CsPu3F10 in C2/m by r2SCAN+U => n(Cs 5p) per atom summed over filled states 5.9, normalized first moment of the occupied Cs 5p projected density of states about the VBM -8.04 eV, n(Pu 6d) per atom summed over filled states 0.9, normalized first moment of the occupied Pu 6d projected density of states about the VBM -6.19 eV, n(Pu 5f) per atom summed over filled states 5.1, normalized first moment of the occupied Pu 5f projected density of states about the VBM -0.79 eV
In2GaAl3P6 in P3m1, neutral In vacancy (site 2 of 2), 36-atom cell, from the pure elements by PBEsol (remark: doubtful) => E_f 3.61 eV
SrZn2Ga6 in P4/mmm by r²SCAN => calculated bandgap 0.00 eV
AgZnF5 in #15 by r²SCAN => net magnetic moment μ 0.00 μB per atom
NaOsH2Br8 in #12 by r2SCAN+rVV10 => absolute value of the spin moment μ_S at the Os site (SOC included) 1.59 μ_B
platinum/zinc sulfide (110) Schottky junction by r2SCAN with HSE06 band edges (remark: this method failed a lab check: a barrier's change between two contacts on one III–V crystal; this method failed a lab check: a barrier's change between two nitrides or other such compounds on Si or Ge) => Φ_Bn 1.50 eV, Φ_Bp 1.86 eV [expt.: Pt on ZnS: Schottky barrier for electrons 1.84 eV (300 K, n-type, highest reported value)]
Zr3RuIr2 in #65 by r²SCAN => zirconium 4d density of states at the Fermi energy per eV per zirconium atom 0.66, ruthenium 4d density of states at the Fermi energy per eV per ruthenium atom 0.65, iridium 5d density of states at the Fermi energy per eV per iridium atom 0.48
Mg9In4 in I4/m by r²SCAN => ε″ (interband, 3 eV) 5.2, ε″ (interband, 5 eV) 1.0
Sn5GeSi3C3 in Cm, -1% biaxial strain in the (010) plane by LDA => DOS within ~0.4 eV of E_F 0.092 states/eV per atom, elastic strain energy 2.603 meV atom⁻¹, mean in-plane stress (negative in compression) -2.185 GPa
CaMg3Au4 in #123 by PBEsol => DOS within ~0.2 eV of E_F 0.326 states/eV per atom
Cu2Co3MnO8 in #212 by HSE06 => calculated single-spin-channel band gap 3.71 eV
MnTiF6 (manganese hexafluorotitanate) in #225 by TASK => max. atomic spin moment m_s 4.687 μ_B
AgPF6 (silver hexafluorophosphate) in #148 by r²SCAN => E above hull 0.0 meV atom⁻¹, cohesive energy of the solid 3.89 eV/atom, density 4.09 g/cm3
Ba2OsC2 in #62 by r²SCAN => density 6.97 g/cm3, E_hull (compound itself excluded from the hull) 42 meV atom⁻¹, cohesive energy of the solid 5.53 eV/atom, D(E_F) 0.34 per eV per atom
vanadium diselenide contact to single-layer WSi2N4 by r2SCAN+rVV10 with HSE06 band edges (remark: this method failed a lab check: a barrier's change between two contacts, against spectra) => Φ_Bn 2.17 eV, Φ_Bp 0.524 eV
TiNb2 (01-13) in #164 by r2SCAN+rVV10 => WF 4.27 eV
NbTiMoCo in #99 by PBEsol => density 8.423 g/cm3, mean nearest-neighbour distance 2.651 angstrom, length of lattice vector a 3.107 angstrom, lattice constant c 6.039 angstrom, mean Nb-site bond distance (CN = 14) 2.846 angstrom
K3SrAm2O6 in #12 by r²SCAN => D(E_F) with spin-orbit interaction 0.11 per eV per atom
Bi2AsS in R-3m, (11-20) surface, 6.0 Å film by r2SCAN+SOC => calculated bandgap 0.00 eV
Sc4IrBi2 in #140 by r²SCAN => Sc-site V_zz -1.25 ×10²¹ V/m², (V_xx − V_yy)/V_zz at the Sc site 0.06, abs(C_Q) for Sc 6.63 MHz, highest pure quadrupole resonance frequency of scandium 1.42 MHz, Bi-site V_zz 26.1 ×10²¹ V/m²
LiAcMgSe3 in P21/m by r²SCAN => m_e*[010] 0.38 m₀, electron m* at 4° relative to the a axis 0.44 m₀, electron effective mass along a direction 4° from the reciprocal axis c* 6.7 m₀
Sc2ZrMoO8 in #65 by r²SCAN => splitting of the top two valence bands 0.39 eV
Rh3Zn2Sb in #164, +3% uniaxial strain along [11-20] by HSE06 => atomic volume 14.6 Å³/atom
Ta3NbRu in #12 by r²SCAN => absorption cross section per unit volume of a small sphere in water from 400 to 700 nm 12 μm²/μm³, absorption cross section per unit volume of a small sphere in water from 700 to 1350 nm 3.4 μm²/μm³
LaCu2Ga in R-3m by r²SCAN => reflectivity (450 nm) 46 %, reflectivity (550 nm) 51 %, reflectivity (633 nm) 60 %, reflectivity (650 nm) 61 %
Ca2Rh3IrSn4 in P-4m2, 193Ir Mössbauer spectrum by r²SCAN => δ(Ir) relative to metallic Ir -0.61 mm/s
RbNaSiS3 in P-1 by r2SCAN+rVV10 => E above hull 10 meV atom⁻¹, cohesive energy of the solid 3.91 eV/atom, density 2.52 g/cm3
Cs2Pt(IO3)6 in R-3 by r²SCAN => electron eff. mass (ab plane) 14 m₀, electron effective mass along [001] 15 m₀
AuCdSb in #216 by HSE06 with spin–orbit coupling => relaxation-time-normalized electrical conductivity of the undoped crystal at 300 K 400 ×10¹⁸ per Ω m s, relaxation-time-normalized electrical conductivity of the undoped crystal at 600 K 400 ×10¹⁸ per Ω m s, relaxation-time-normalized electrical conductivity of the undoped crystal at 900 K 410 ×10¹⁸ per Ω m s
Sc2InTe4 in #63 by r2SCAN+rVV10 => mean Bader basin volume V_Bader of Sc 11.8 Å^3, mean Bader basin volume V_Bader of In 23.4 Å^3, mean Bader basin volume V_Bader of Te 39.5 Å^3
AgIn6Sn in #2 by r²SCAN => C11 56.6 GPa, C12 33.8 GPa, C13 34.3 GPa, C22 58.8 GPa, C23 34.5 GPa, C33 52.3 GPa
ilmenite CdTiO3 in R-3, at 300 K by r²SCAN => third- to second-order force ratio F_3/F_2 in percent at classical thermal displacements 15, four-phonon share of heat-carrying phonon scattering in per cent 8, percentage contribution of tunneling to thermal conductivity 7